{"compound": "Zn2HgSeTe2", "space_group": "I-4m2", "method": "MACE-MPA-0 (machine-learned potential)", "volume of the unit cell (Z = 2) [Å³]": 359.7}
{"compound": "Pt2Sn2S6TeSe", "space_group": "Cm", "method": "BEEF-vdW", "volume of the unit cell [Å³]": 597.4, "number of atoms in the cell": 24}
{"compound": "In3AlP4", "space_group": "Cm", "method": "DFT (PBE)", "volume of the unit cell [Å³]": 398.5, "number of formula units Z": 2}
{"compound": "V2SnGeH2", "space_group": "Pmm2", "method": "DFT (PBE)", "volume of the unit cell [Å³]": 70.83, "number of formula units Z": 1}